r2SCAN+rVV10 predicts that C30H18F4 (P-1) has a minimum carbon–hydrogen bond distance d_min of 1.08 Å, a C–C nearest-neighbor distance of 1.34 Å and a minimum carbon–fluorine bond distance d_min of 1.35 Å.